Simulation summary

At the r²SCAN level, tetragonal Cu1 Ru1 Zr2 (space group No. 123) (remark: metallic, and in good metals electrons carry most of the heat) shows a ratio of bulk modulus to shear modulus of 3.07, a compressional wave velocity of 5.21 km/s, a shear sound velocity of 2.48 km/s, a Debye sound velocity v_D of 2.79 km/s, a θ_D of 322 K and a minimum lattice contribution to the thermal conductivity of 0.85 W m⁻¹ K⁻¹.
At the r2SCAN+rVV10 level, GeAs2Te4 (space group Pnma) shows a ratio of bulk modulus to shear modulus of 2.54, a compressional wave velocity of 2.61 km/s, a shear sound velocity of 1.32 km/s, a Debye sound velocity v_D of 1.48 km/s, a θ_D of 143 K and a minimum lattice contribution to the thermal conductivity of 0.31 W m⁻¹ K⁻¹.
According to r²SCAN, Cu2InGaO4 (space group P-3m1) has a ratio of bulk modulus to shear modulus of 3.25, a compressional wave velocity of 5.81 km/s, a shear sound velocity of 2.71 km/s, a Debye sound velocity v_D of 3.06 km/s, a θ_D of 395 K and a minimum lattice contribution to the thermal conductivity of 1.2 W m⁻¹ K⁻¹.
At the r²SCAN level, rhombohedral B2 W1 (space group No. 166) (remark: metallic, and in good metals electrons carry most of the heat) shows a ratio of bulk modulus to shear modulus of 1.25, a compressional wave velocity of 7.47 km/s, a shear sound velocity of 4.65 km/s, a Debye sound velocity v_D of 5.12 km/s, a θ_D of 719 K and a minimum lattice contribution to the thermal conductivity of 2.1 W m⁻¹ K⁻¹.
At the r²SCAN level, NdAuSn (space group P63mc) (remark: metallic, and in good metals electrons carry most of the heat) shows a ratio of bulk modulus to shear modulus of 1.87, a compressional wave velocity of 3.71 km/s, a shear sound velocity of 2.07 km/s, a Debye sound velocity v_D of 2.31 km/s, a θ_D of 235 K and a minimum lattice contribution to the thermal conductivity of 0.51 W m⁻¹ K⁻¹.
At the r2SCAN+U level, MnV2O6 (space group C2/m) shows a ratio of bulk modulus to shear modulus of 1.44, a compressional wave velocity of 4.58 km/s, a shear sound velocity of 2.75 km/s, a Debye sound velocity v_D of 3.04 km/s, a θ_D of 385 K and a minimum lattice contribution to the thermal conductivity of 1.0 W m⁻¹ K⁻¹.
At the r²SCAN level, tetragonal Co1 Ni1 Sc1 Si2 (space group No. 119) (remark: metallic, and in good metals electrons carry most of the heat) shows a ratio of bulk modulus to shear modulus of 1.82, a compressional wave velocity of 7.11 km/s, a shear sound velocity of 4.01 km/s, a Debye sound velocity v_D of 4.46 km/s, a θ_D of 555 K and a minimum lattice contribution to the thermal conductivity of 1.5 W m⁻¹ K⁻¹.
At the r²SCAN level, Rb2Zr(IO3)6 (space group R-3) shows a ratio of bulk modulus to shear modulus of 1.24, a compressional wave velocity of 3.37 km/s, a shear sound velocity of 2.10 km/s, a Debye sound velocity v_D of 2.31 km/s, a θ_D of 269 K and a minimum lattice contribution to the thermal conductivity of 0.64 W m⁻¹ K⁻¹.
At the r²SCAN level, monoclinic ordered PdGe0.5Si0.5 (space group No. 11) (remark: metallic, and in good metals electrons carry most of the heat) shows a ratio of bulk modulus to shear modulus of 2.51, a compressional wave velocity of 5.17 km/s, a shear sound velocity of 2.64 km/s, a Debye sound velocity v_D of 2.95 km/s, a θ_D of 353 K and a minimum lattice contribution to the thermal conductivity of 0.94 W m⁻¹ K⁻¹.
At the r²SCAN level, Zn2OSe (space group I-42d) shows a ratio of bulk modulus to shear modulus of 2.77, a compressional wave velocity of 5.05 km/s, a shear sound velocity of 2.49 km/s, a Debye sound velocity v_D of 2.80 km/s, a θ_D of 328 K and a minimum lattice contribution to the thermal conductivity of 0.86 W m⁻¹ K⁻¹.
At the r²SCAN level, Ca3Ni2Zn2P4 (space group P-3m1) (remark: metallic, and in good metals electrons carry most of the heat) shows a ratio of bulk modulus to shear modulus of 1.71, a compressional wave velocity of 6.06 km/s, a shear sound velocity of 3.47 km/s, a Debye sound velocity v_D of 3.86 km/s, a θ_D of 437 K and a minimum lattice contribution to the thermal conductivity of 1.0 W m⁻¹ K⁻¹.
According to r²SCAN, monoclinic Fe3 N8 Sr8 (space group No. 12) (remark: metallic, and in good metals electrons carry most of the heat) has a ratio of bulk modulus to shear modulus of 1.82, a compressional wave velocity of 5.02 km/s, a shear sound velocity of 2.83 km/s, a Debye sound velocity v_D of 3.15 km/s, a θ_D of 352 K and a minimum lattice contribution to the thermal conductivity of 0.84 W m⁻¹ K⁻¹.